DFT results

At the rMS-RPBEl level, Mg_Al in L12 Al3Ti (Pm-3m, no. 221) (1 in 24) (remark: doubtful: it includes the strain energy of another functional's geometry) shows a substitution energy E_sub of 0.53 eV.

According to GGA-PBEsol, Bi_Ti in anatase O2Ti (I41/amd, no. 141) (1 in 10) has a substitution energy E_sub of 7.67 eV.

At the PET-OMAD-S (machine-learned potential) level, Ga_Si (site 2 of 4) in HfMo3Si8Ti4 (Pmm2, no. 25) (1 in 16) shows a substitution energy E_sub of 0.31 eV.

According to mBEEF, Se_Ga in Ga2S2Te (I41md, no. 109) (1 in 12) (remark: doubtful: it includes the strain energy of another functional's geometry) has a substitution energy E_sub of 3.15 eV.

At the HSE level, Hf_Ti in MgNTi3 (R-3m, no. 166) (1 in 21) shows a substitution energy E_sub of 0.32 eV.

At the HSE level, Cd_Hg (site 3 of 5) in Hg5Te6Zn (P3m1, no. 156) (1 in 15) (remark: doubtful: it includes the strain energy of another functional's geometry) shows a substitution energy E_sub of -0.64 eV.

According to vdW-DF2, Hg_Ga (4-fold site) in Ga7Ir2Sc (Fmmm, no. 69) (1 in 21) (remark: doubtful: it includes the strain energy of another functional's geometry) has a substitution energy E_sub of 1.22 eV.

According to HSE06+D3(BJ), Sc_Hf in HfS3 (P21/m, no. 11) (1 in 8) (remark: doubtful: it includes the strain energy of another functional's geometry) has a substitution energy E_sub of 1.26 eV.

At the PET-OMAD-S (machine-learned potential) level, I_Cl in BaBi4Cl2O6 (I4/mmm, no. 139) (1 in 4) (remark: doubtful: it includes the strain energy of another functional's geometry) shows a substitution energy E_sub of 0.69 eV.

At the GGA-PBEsol level, Cs_Rb in F5KRb4 (I4/m, no. 87) (1 in 12) shows a substitution energy E_sub of 0.08 eV.

According to GGA-PBEsol, S_P in CdPPd5 (P4/mmm, no. 123) (1 in 4) has a substitution energy E_sub of 1.02 eV.

At the HSE level, Cu substituting for Au (5-fold site) in Sr2Au3Sn4Ge (C222) (1 in 9) shows a substitution energy E_sub of 0.52 eV.

At the rMS-RPBEl level, Sb_Pb (site 2 of 4) in Pb4Se4SnTe (Cm, no. 8) (1 in 12) (remark: doubtful: it includes the strain energy of another functional's geometry) shows a substitution energy E_sub of 1.39 eV.

According to HSE, C_P in Al4AsPSb2 (Amm2, no. 38) (1 in 4) (remark: doubtful: it includes the strain energy of another functional's geometry) has a substitution energy E_sub of 2.97 eV.

At the MACE-MPA-0 (machine-learned potential) level, a vanadium-on-molybdenum substitution in Mo2Se8TaW (Imm2, no. 44) (1 in 4) (remark: doubtful: it includes the strain energy of another functional's geometry) shows a substitution energy E_sub of 0.22 eV.

According to GGA-PBEsol, Au_Pt in Ga3PtSr (I4mm, no. 107) (1 in 5) has a substitution energy E_sub of 0.63 eV.

At the r2SCAN+rVV10 level, Zr_Sc in Ga5MoSc2 (I4mm, no. 107) (1 in 8) (remark: doubtful: it includes the strain energy of another functional's geometry) shows a substitution energy E_sub of 0.22 eV.

According to r²SCAN, Pb_In in hexagonal InNi3 (1 in 6) has a substitution energy E_sub of 0.89 eV.

At the r²SCAN level, La substituting for Ca in CaY2ZrAs4 (P2/m) (1 in 4) shows a substitution energy E_sub of -0.81 eV.

At the HSE level, Ru_Ni in In3Ni2 (P-3m1, no. 164) (1 in 12) (remark: doubtful) shows a substitution energy E_sub of 0.48 eV.

At the r²SCAN level, S_O (site 2 of 2) in O6ScY3 (R-3, no. 148) (1 in 24) shows a substitution energy E_sub of 3.24 eV.

According to GGA-PBEsol, a vanadium-on-tungsten substitution in Mo3TaW (I4mm, no. 107) (1 in 5) has a substitution energy E_sub of -0.22 eV.

According to GGA-PBEsol, Sn_V in GeTaV (P-62m, no. 189) (1 in 9) has a substitution energy E_sub of 2.10 eV.

According to GGA-PBEsol, Pt_Ni in AlNiRh2 (Fm-3m, no. 225) (1 in 8) has a substitution energy E_sub of 0.54 eV.

According to MS0, In_Zr in Ruddlesden-Popper Ba2O4Zr (I4/mmm, no. 139) (1 in 5) (remark: doubtful: it includes the strain energy of another functional's geometry) has a substitution energy E_sub of 7.82 eV.

At the LDA level, Pd_Ag (next to 8 Ca) in Ag5Ca6Ir (C2/m, no. 12) (1 in 15) (remark: doubtful: it includes the strain energy of another functional's geometry) shows a substitution energy E_sub of -0.92 eV.

According to AM05, Bi_Se in PbSe2 (Pa-3, no. 205) (1 in 16) (remark: doubtful: it includes the strain energy of another functional's geometry) has a substitution energy E_sub of 0.83 eV.

At the PET-MAD-S 1.6 (machine-learned potential) level, P_Te (site 3 of 3) in Te6Zr5 (P-3m1, no. 164) (1 in 18) shows a substitution energy E_sub of -0.30 eV.

According to optB88-vdW, Al_In in Ba4In2Zn (I4/mmm, no. 139) (1 in 8) (remark: doubtful: it includes the strain energy of another functional's geometry) has a substitution energy E_sub of 0.60 eV.

At the r²SCAN level, Li_Ga (site 1 of 3) in Ga3GeSc4 (Pmm2, no. 25) (1 in 12) shows a substitution energy E_sub of 2.13 eV.

According to MACE-MPA-0 (machine-learned potential), Ti_Ga in wurtzite GaP (P63mc, no. 186) (1 in 18) has a substitution energy E_sub of 0.22 eV.

According to r2SCAN+rVV10, Cu_Al (next to 6 Al and 8 Ru) in Al3Ru2 (I4/mmm, no. 139) (1 in 15) (remark: doubtful: it includes the strain energy of another functional's geometry) has a substitution energy E_sub of 2.25 eV.